Crystal & Space group & Method & Result \\
\hline
Ru2La2Ge & Immm, no. 71 & DFT-r2SCAN & volume of the conventional unit cell 217.3 Å³; number of atoms in the cell 10 \\
VLu2PO8 & I-4m2, no. 119 & DFT (LDA) & conventional cell volume 280.4 Å³; number of formula units Z 2; volume per atom 11.68 Å³ \\
RuSi2 & Fm-3m, no. 225 & PET-OMat-S (machine-learned potential) & cell volume (12 atoms) 183.1 Å³ \\
Pt4Rh2W & C2/m, no. 12 & DFT-r2SCAN & volume of the conventional unit cell (14 atoms) 207.5 Å³ \\
ZnHg3Se2Te2 & R3m, no. 160 & Stillinger-Weber (force field) & volume of the unit cell (hexagonal axes, 24 atoms) 708.5 Å³ \\
ZnSrO2 & Pnma, no. 62 & DFT-HSE06 & unit-cell volume (16 atoms) 220.9 Å³ \\
NaOsF6 & C2 & SevenNet-0 (machine-learned potential) & conventional cell volume 254.2 Å³; number of atoms in the cell 16 \\
In7P4Sb3 & R3m, no. 160 & DFT-r2SCAN & conventional cell volume (hexagonal axes, 42 atoms) 1245 Å³ \\
PdTi6Sb & Fm-3m, no. 225 & DFT-r2SCAN & unit-cell volume 541.4 Å³; number of atoms in the cell 32 \\
Zn12Ag3Ti & P4/mmm, no. 123 & DFT-r2SCAN & unit cell volume (16 atoms) 236.6 Å³ \\
Ni4Mg2C & I41/amd, no. 141 & DFT-r2SCAN & cell volume 324.5 Å³; number of formula units Z 4 \\
wurtzite CuH & - & DFT-HSE06 & unit cell volume 32.48 Å³; number of formula units Z 2; volume per atom 8.120 Å³ \\
MgPb2S2Se & P-3m1, no. 164 & DFT-PBEsol & volume of the unit cell (6 atoms) 142.6 Å³ \\
CuLi5Te3 & Imm2, no. 44 & DFT-r2SCAN & unit cell volume (18 atoms) 394.7 Å³ \\
CsAu3Se2 & P-3m1 & SCAN & unit-cell volume (6 atoms) 184.4 Å³ \\
CuPt8 & I4/mmm, no. 139 & BLYP & unit cell volume (Z = 2) 293.3 Å³; volume per atom 16.30 Å³ \\
C21H10BrClMnNO4 & P-1, no. 2 & r²SCAN+rVV10 & volume of the unit cell (Z = 2) 925.1 Å³ \\
Mg3ZnO4 & C2/m & DFT-r2SCAN & volume of the unit cell 902.4 Å³; number of formula units Z 12 \\
Fe4MnTi3 & P4/mmm, no. 123 & DFT-r2SCAN & unit-cell volume (Z = 1) 108.2 Å³ \\
La3P2S & P-3m1, no. 164 & DFT-PBEsol & unit cell volume 156.1 Å³; number of atoms in the cell 6 \\
ZrMgLi2Se4 & P2/m, no. 10 & DFT-PBEsol & volume of the unit cell 160.0 Å³; number of atoms in the cell 8; volume per atom 20.00 Å³ \\
GaInCdS4 & R3m, no. 160 & r²SCAN+rVV10 & conventional cell volume (hexagonal axes, Z = 3) 483.4 Å³ \\
InAl5P2As3Sb & Pmm2, no. 25 & DFT-PBEsol & unit cell volume 285.6 Å³; number of atoms in the cell 12; volume per atom 23.80 Å³ \\
palmierite-type Ba3P2O8 & - & DFT-r2SCAN & conventional cell volume (hexagonal axes, 39 atoms) 574.5 Å³ \\